Calculated properties

At the r2SCAN-L level, Sc4C3 (space group I-43d) (-0.8% biaxial strain in the (110) plane) shows an average volume per atom of 13.2 A^3/atom. At the r2SCAN+rVV10 level, NiSi₂(110) with a Pt(111) overlayer (remark: this method failed its lab check) shows a work of separation (WoS) of 3.95 J m-2, a metal–substrate work of adhesion Wa (not exceeding 2σ_metal) of 3.95 J m-2 and an equilibrium contact angle of 28 deg. At the HSE06 level, TiPdNiAu (space group #119) shows a calculated electronic band gap of 0.00 eV. At the r2SCAN-L level, WOs₂Ni (space group #123) shows an average volume per atom of 13.8 A^3/atom. At the HSE06+D3 level, ordered BiSBr₀.₅Cl₀.₅ (space group #25) shows a cell length a of 4.099 Å, a b-axis lattice constant of 5.519 Å, a unit-cell edge length c of 7.977 Å, a density of 5.496 g cm⁻³, a ⟨dNN⟩ of 2.794 Å and an average distance from Cl to its 2 nearest neighbors of 2.760 Å. At the r2SCAN level, CrB-type SrSi shows an electron-phonon resistivity at 300 K of 42.0 uOhm cm. At the r2SCAN+rVV10 shifted to the HSE06 gap level, C₂H₄N₈O₂Zn (space group #15) shows a threshold energy for direct absorption of 1 per micrometer of 5.78 eV, a calculated blueshift of the absorption onset from the bandgap of 0.14 eV, a threshold energy for direct absorption of 10 per micrometer of 5.81 eV, an α at 589 nm (direct transitions only) of 0.00 per μm and an ideal PCE at 0.5 μm absorber thickness (direct transitions only) of 0.0 %. According to r2SCAN, Al₂VS₄ (space group #12) has an elastic shear modulus of 47.6 GPa, a modulus of elasticity in tension of 120 GPa, a Poisson's ratio of 0.26, a density of 3.21 g cm⁻³, an incompressibility K of 81.9 GPa and a universal anisotropy index A^U of 0.73. According to r2SCAN, YRuF₆ (space group #12) has an average Y Bader charge of 2.43 e, an average Ru Bader charge of 1.88 e and an average F Bader charge of -0.72 e. According to PBEsol, a (100)-oriented surface of LuSeO₃F (space group #11) (8.5 Å film) has a surface EA of 3.36 eV. According to r2SCAN+rVV10, P213 CoSi(111) on P-3m1 La2O2S(0001) (remark: this method failed a lab check: work of separation) has a work of interfacial separation of 1.28 J m-2. According to r2SCAN, Li₂SiF₆ (space group #150) (remark: signs depend on the cell's orientation) has a piezoelectric strain constant d11 of 1.1 pC/N and a piezoelectric strain constant d14 of 3.5 pC/N. According to PBEsol, a (100)-oriented surface of Pu₂Ni₂Sn (space group #127) (10.5 Å film) (remark: not the ground state) has a calculated electronic band gap of 0.00 eV. At the HSE06 level, BeCdGe₂As₄ (space group #121) shows a calculated minimum direct energy gap of 0.31 eV, a calculated electronic band gap Eg with SOC included of 0.10 eV, a density of 5.27 g cm⁻³ and a formation energy with respect to competing phases of 52 meV atom⁻¹. According to r2SCAN, Sc6SiS4 (space group Cmcm) has a density of 3.45 g cm⁻³, a formation energy with respect to competing phases of 18 meV atom⁻¹, a cohesive energy of 5.42 eV per atom and a DOS at EF of 0.55 per eV per atom. According to r2SCAN, a Liᵢ center in glassy O₀.₆₆₆₇Ti₀.₃₃₃₃ (mean over sites, Fermi level at the valence band's top, against bcc Li) (remark: the same calculation in HSE06 failed its lab check; a learned potential made the glass) has a defect formation enthalpy in charge state +1 of -4.90 eV and a defect formation enthalpy in charge state 0 of -2.05 eV.